Simulation summary

crystal; symmetry; case; functional; remark; result
monoclinic K2MgSn2S6; No. 12; T = 300 K; r2SCAN+rVV10; -; "phonon frequency below which 50% of the heat is carried for a grain size of 100 nm 59 cm^-1; phonon frequency below which 90% of the heat is carried for a grain size of 100 nm 203 cm^-1"
tetragonal Ti5Se4(100) on top of cubic GaAs(110); -; -; r2SCAN+rVV10 with HSE06 band edges; this method failed a lab check: a barrier's change between two metals on one substrate; "ΦBn 0.766 eV; ΦBp 0.540 eV"
cubic antiperovskite Ca3BiN; -; Ca vacancy hopping, ion charge: 2, path: the easiest; r2SCAN on a learned potential's paths; -; migration barrier 0.90 eV
monoclinic NiCu6; No. 12; [010] axis strained uniaxially by -1.5%; SevenNet-l3i5 (machine-learned potential); -; "strain energy 1.070 meV/atom; stress along the uniaxial loading direction (positive for tension) -2.012 GPa"